Simulation summary

Calculations on orthorhombic InBiBa2Se5 (space group #36) with DFT-r2SCAN yield an ε_elec from r2SCAN of 7.35. Calculations on monoclinic SnK3OF5 (space group #4) with DFT-r2SCAN yield an ε_elec from r2SCAN of 2.12. With DFT-r2SCAN, we obtain for orthorhombic ZnGeO3 (space group #62) an ε_elec from r2SCAN of 4.33. With DFT-r2SCAN, we obtain for orthorhombic perovskite YLaO3 an ε_elec from r2SCAN of 4.25. Calculations on monoclinic GaIn3SeS3 (space group #6) with DFT-r2SCAN yield an ε_elec from r2SCAN of 8.67. Calculations on trigonal ZrLi2N2 (space group #164) with DFT-r2SCAN yield an ε_elec from r2SCAN of 6.81. Calculations on RaY2F8 (space group C2/m) with DFT-r2SCAN yield an ε_elec from r2SCAN of 2.47. Calculations on orthorhombic TlKSe (space group #57) with DFT-r2SCAN yield an ε_elec from r2SCAN of 7.08.